Task: estimate the PBEsol+DMFT result for V3Mn4Ga (Pmmm).
Answer: electronic specific heat coefficient Cel/T 28.776 mJ/(mol K²)

Task: estimate the PBEsol+DMFT result for FePtSe4 (P21/c).
Answer: electronic specific heat coefficient Cel/T 13.944 mJ/(mol K²)

Task: estimate the PBEsol+DMFT result for LuTi2Ga4 (I4/mmm).
Answer: electronic specific heat coefficient Cel/T 16.534 mJ/(mol K²)

Q: What does PET-OMAD-S (machine-learned potential) give for Ca2CdO3 (P-3m1)?
A: The lowest q = 0 optical phonon frequency ν_opt (minus sign if imaginary) is 110.8 1/cm, the average linear thermal expansion coefficient at room temperature is 12.66 ×10⁻⁶ K⁻¹, the linear thermal expansion coefficient perpendicular to the c axis at room temperature is 8.750 ×10⁻⁶ K⁻¹, the c-axis coefficient of thermal expansion (CTE) at room temperature is 20.47 ×10⁻⁶ K⁻¹, the thermodynamic Grüneisen parameter γth at room temperature is 1.670 and the Cp at room temperature is 131.64 J/(mol K).

Task: estimate the r2SCAN meta-GGA result for Cr2TiS4 (C2/m).
Answer: isochoric heat capacity CV at T = 50 K 19.6 J/(mol K), isochoric heat capacity CV at T = 100 K 74.2 J/(mol K), isochoric heat capacity CV at T = 200 K 135.1 J/(mol K), isochoric heat capacity CV at T = 298 K 154.7 J/(mol K), isochoric heat capacity CV at T = 600 K 169.4 J/(mol K) and isochoric heat capacity CV at T = 1000 K 172.9 J/(mol K)

Task: estimate the PBEsol+DMFT result for Mo2Ir5Pt (Amm2).
Answer: electronic specific heat coefficient Cel/T 14.664 mJ/(mol K²)

Task: estimate the r2SCAN meta-GGA result for defect chalcopyrite zinc aluminum selenide (ZnAl2Se4).
Answer: isochoric heat capacity CV at T = 50 K 51.1 J/(mol K), isochoric heat capacity CV at T = 100 K 100.1 J/(mol K), isochoric heat capacity CV at T = 200 K 144.2 J/(mol K), isochoric heat capacity CV at T = 298 K 158.9 J/(mol K), isochoric heat capacity CV at T = 600 K 170.1 J/(mol K) and isochoric heat capacity CV at T = 1000 K 172.9 J/(mol K)

Task: estimate the PBEsol+DMFT result for Ni7Al (I4/mmm) (+1.5% biaxial strain in the (100) plane).
Answer: electronic specific heat coefficient Cel/T 85.36 mJ/(mol K²)